Computed values

- ordered HfGe0.5Si0.5Se (No. 129): r2SCAN density 9.22 g/cm³, energy above competing phases 7 meV/atom, cohesive energy 5.45 eV/atom, states at Fermi level 0.12 per eV per atom
- RbB2F7 (Pc): r2SCAN+rVV10 density 2.85 g/cm³, energy above competing phases 4 meV/atom, cohesive energy 5.14 eV/atom
- BaCrSb (No. 129): r2SCAN+rVV10 density 5.73 g/cm³, cohesive energy 3.63 eV/atom, states at Fermi level 0.037 per eV per atom
- Li3Mn(CN2)N (No. 129): r2SCAN density 2.48 g/cm³, energy above competing phases 25 meV/atom, cohesive energy 4.42 eV/atom